First-principles data

Compound; Symmetry; System; Functional; Result
wolframite-type MgMoO4; P2/c; electrons; r²SCAN with spin–orbit coupling; "thermoelectric power (TEP) at 900 K with doping of 1e+18 per cubic centimetre -768 uV/K; thermoelectric power (TEP) at 900 K with doping of 1e+19 per cubic centimetre -570 uV/K; thermoelectric power (TEP) at 900 K with doping of 1e+20 per cubic centimetre -373 uV/K; thermoelectric power (TEP) at 900 K with doping of 1e+21 per cubic centimetre -189 uV/K"
Co2TiSi; Fm-3m; neutral Ti vacancy, Ti-rich; r²SCAN; formation energy E_f 3.4 eV